Computed values

According to r2SCAN+rVV10, a neutral Ag vacancy in Na4Ag2MnCl8 (Pmmm) has a change of the net moment by a vacancy of -0.31 μB.
At the r2SCAN meta-GGA level, orthorhombic Sc₂Ag₃Ga₂ (Cmmm, no. 65) shows a bulk modulus of 87 GPa.
According to r2SCAN meta-GGA, tetragonal Zr₄AlGe (P4/mcc, no. 124) has a permittivity at 633 nm (ε1) of 2.9 and a permittivity at 633 nm (ε2) of 18.
According to r2SCAN meta-GGA, Ga on Al's site next to Zn on Al's site in wurtzite AlN (P63mc) has a lowest energy found relative to the nearest pair (charge -1, 4.37 Å apart) of -0.03 eV.
According to r2SCAN meta-GGA, the double perovskite Sr₂TbRuO₆ (111̄) surface has a surface energy of 1.19 J/m2.
According to HSE06 hybrid DFT, Rb3SrCd2Br9 (P-3m1) has a calculated least direct gap of 3.43 eV, a calculated band gap with spin-orbit coupling of 3.28 eV and a calculated least direct gap with spin-orbit coupling of 3.28 eV.
At the r2SCAN+U level, tetragonal BiNiTaO₆ (P4₂nm, no. 102) shows a bulk over shear modulus of 2.22, a longitudinal sound speed of 5.80 km/s, a transverse sound speed of 3.08 km/s, a mean sound speed of 3.44 km/s, a Debye temperature of 448 K and a minimum lattice thermal conductivity of 1.3 W/(m K).
According to r2SCAN+rVV10, trigonal Cs₃CeCu₂Cl₉ (P3̄m1, no. 164) has a site moments (Ce) of 0.82 μB and a site moments (Cu) of 0.29 μB.
According to r2SCAN meta-GGA, tetragonal ordered CaCu₂Ge₀.₅Si₁.₅ (P4̄m2, no. 115) has a resistivity times mean free path along worst axis of 15.2 ×10⁻¹⁶ Ω m².
According to r2SCAN+rVV10 shifted to the HSE06 gap, monoclinic Ba₂ZnAsN (P2₁/m, no. 11) has a calculated onset above band gap of 0.35 eV, an onset of direct absorption at 10 per μm of 2.11 eV, a direct absorption at 589 nm of 9.2 per μm and an efficiency of an ideal solar cell 0.5 μm thick by direct absorption of 22.8 %.
At the r2SCAN+rVV10 level, I41md NbAs(001) on Fd-3m ZrMo2(100) shows a shortest distance across of 2.50 Å.
At the r2SCAN meta-GGA level, orthorhombic NiRh₂ (Immm, no. 71) shows a plasma frequency of 5.55 eV, a rms Fermi velocity of 3.29 ×10⁵ m/s, a resistivity times mean free path of 6.15 ×10⁻¹⁶ Ω m², a lowest plasma frequency of 4.69 eV, a highest plasma frequency of 6.68 eV and a resistivity times mean free path along best axis of 4.47 ×10⁻¹⁶ Ω m².
According to r2SCAN meta-GGA, hexagonal MnRhP (P6̄2m, no. 189) has a highest phonon frequency of 410 cm-1, a mean phonon frequency of 206 cm-1, a Debye temperature of the mean phonon frequency of 396 K, a widest phonon gap of 38 cm-1, a zero point energy of 38.4 meV/atom and an isochoric specific heat at 298 K of 0.360 J/(g K).
According to OFR2, hexagonal TiAg₂ (P6/mmm, no. 191) has a density of states within about 0.2 eV of the Fermi level of 0.831 states/eV per atom and a mean Fermi velocity of 3.867 10⁵ m/s.
According to HSE06+SOC, free carriers (electrons) in monoclinic BiS₂ (bismuth disulfide) (C2/m, no. 12) has a Seebeck coefficient at 900 K (doping 1e+18 per cm³) of -646 μV/K, a Seebeck coefficient at 900 K (doping 1e+19 per cm³) of -450 μV/K, a Seebeck coefficient at 900 K (doping 1e+20 per cm³) of -254 μV/K and a Seebeck coefficient at 900 K (doping 1e+21 per cm³) of -83 μV/K.
According to r2SCAN meta-GGA, hexagonal Ni₃Ga₂Ge (P6/mmm, no. 191) has a density of 7.75 g/cm³, a cohesive energy of 4.22 eV/atom and a states at Fermi level of 0.533 per eV per atom.